First-principles data

Formula; Space group; Functional; Result
Pt₄B; Pmma; r2SCAN; "unit-cell volume 144.7 Å³; number of atoms in the cell 10; volume per atom 14.47 Å³"
SnGe; F-43m; GFN1-xTB (tight binding); "unit-cell volume 226.3 Å³; number of formula units Z 4"
K₂ZrO₃ (potassium metazirconate); Pnma; r2SCAN+rVV10; "unit-cell volume 419.8 Å³; number of formula units Z 4; volume per atom 17.49 Å³"
LiMgHgBi; F-43m; PET-OMat-S (machine-learned potential); unit-cell volume (16 atoms) 371.7 Å³
Cd₃SSeTe; Cm; LDA; "unit-cell volume 339.0 Å³; number of atoms in the cell 12"
W2AlInS8; Cm; PBEsol; unit-cell volume (24 atoms) 454.3 Å³
KScOF₂; P4/mmm; r2SCAN; "unit-cell volume 70.60 Å³; number of formula units Z 1; volume per atom 14.12 Å³"
Al₅GaN₆; P31m; MACE-MPA-0 (machine-learned potential); "unit-cell volume 130.2 Å³; number of atoms in the cell 12"
Ba₁₆Cu₁₅GaO₂₄; Cm; r2SCAN; "unit-cell volume 2369 Å³; number of formula units Z 2; volume per atom 21.15 Å³"
GaAl₂As₃; P6₃mc; r2SCAN+rVV10; "unit-cell volume 271.8 Å³; number of formula units Z 2"
SnHgS2; R3m; PBEsol; "unit-cell volume (hexagonal axes) 305.3 Å³; number of formula units Z 3"
βII-lithium zinc orthosilicate; -; r2SCAN; "unit-cell volume 161.0 Å³; number of formula units Z 2; volume per atom 10.06 Å³"
BaIr; P6₃/mmc; r2SCAN+rVV10; "unit-cell volume 119.0 Å³; number of atoms in the cell 4; volume per atom 29.74 Å³"
BaCaSr₄In₂O₂; I4/mmm; MACE-MPA-0 (machine-learned potential); "unit-cell volume (20 atoms) 573.9 Å³; volume per atom 28.69 Å³"
RhAgPtNiAl₄; Pmmm; HSE12s; "unit-cell volume 110.1 Å³; number of formula units Z 1; volume per atom 13.76 Å³"
anatase-type stannic oxide; I4₁/amd; PBEsol; "unit-cell volume 165.4 Å³; number of formula units Z 4"
wolframite-type NiMoO4; P2/c; r2SCAN+U; unit-cell volume (12 atoms) 127.6 Å³
spinel Si₂GeN₄; -; PET-OMAD-S (machine-learned potential); unit-cell volume (56 atoms) 491.7 Å³
Ba₂V₃O₉; P2₁; r2SCAN+U; "unit-cell volume 418.3 Å³; number of atoms in the cell 28"
B20 nickel monosilicide; P2₁3; r2SCAN; "unit-cell volume 89.00 Å³; number of atoms in the cell 8"
LuV₆Sn₆; P6/mmm; r2SCAN; "unit-cell volume 237.1 Å³; number of formula units Z 1"
CaCu4As2; R-3m; r2SCAN; "unit-cell volume (hexagonal axes) 332.8 Å³; number of formula units Z 3; volume per atom 15.85 Å³"
CdZnS₂; P3m1; PBEsol; "unit-cell volume 87.56 Å³; number of formula units Z 1; volume per atom 21.89 Å³"
ErPdSb; F-43m; r2SCAN; unit-cell volume (12 atoms) 277.1 Å³